First-principles data

| Formula | Symmetry | Theory | Remark | Result |
|---|---|---|---|---|
| magnesium germanium diarsenide | P3m1 | PBE | - | calculated band gap E_g 0.00 eV |
| Mn6Ir2N | I4/mmm | r2SCAN | the magnetic order is undecided | largest atomic magnetic moment 3.85 Bohr magnetons; J_s 0.06 T; spin polarization ratio at the Fermi energy (absolute value) 31 %; energy of the lowest non-ferromagnetic order relative to the ferromagnetic state -311.6 meV per magnetic atom |
| HfZrCSi | P4/mmm | PBEsol | - | average volume per atom 15.6 Å³ per atom |
| Ta2Re | P-3m1 | r2SCAN | - | magnetization M 0.00 μB per atom |